Sn₂BeO₅ (Cmcm) by HSE06 → cell volume V 372.2 Å³, number of atoms in the cell 32, volume per atom 11.63 Å³